According to r2SCAN meta-GGA, the (110) surface of L12 TaRh3 (Pm-3m) (ending in TaRh over 2 Rh) has a work function Φ of 4.10 eV.
At the HSE06 + spin-orbit coupling level, conduction electrons in ordered Ba0.2Sr0.8Te (I4/mmm) shows a S at carrier concentration 1e+18 cm⁻³ and T = 900 K of -601 μV K⁻¹, a S at carrier concentration 1e+19 cm⁻³ and T = 900 K of -404 μV K⁻¹, a S at carrier concentration 1e+20 cm⁻³ and T = 900 K of -215 μV K⁻¹ and a S at carrier concentration 1e+21 cm⁻³ and T = 900 K of -69 μV K⁻¹.